Gd3SbO3 (space group C2/m, No. 12) was studied in Slack's formula on r2SCAN's elastic constants, where its lattice thermal conductivity at 300 K by Slack's formula equals 3.5 W/(m K).

Within Slack's formula on r2SCAN's elastic constants, Li2O (lithia) (space group Fm-3m, No. 225) is found to have a lattice thermal conductivity at 300 K by Slack's formula of 77.0 W/(m K).